Simulation summary

At the RPBE level, a (0001)-oriented surface of Pt14Te25 [P3, no. 143] (slab: large) (remark: relaxed again to a c axis 9% longer than its try's) shows an adsorption energy of O by RPBE of 1.78 eV.
At the RPBE level, a (10-14)-oriented surface of CrVC2 [R-3m, no. 166] shows an adsorption energy of O by RPBE of 0.51 eV.
According to RPBE, a (131)-oriented surface of Sn2NiLa [Cmcm, no. 63] has an adsorption energy of O by RPBE of -0.84 eV, an adsorption energy of CO by RPBE of -1.29 eV and an adsorption energy of O less that of CO by RPBE of 0.45 eV.
According to RPBE, a (001)-oriented surface of Ni2MoTa3B4 [Cm, no. 8] has an adsorption energy of O by RPBE of -1.76 eV.